DFT results

Calculations on V4Re3 (I4/mmm, tetragonal) with DFT (r2SCAN) yield a unit cell volume of 192.5 Å³ and a number of formula units Z of 2.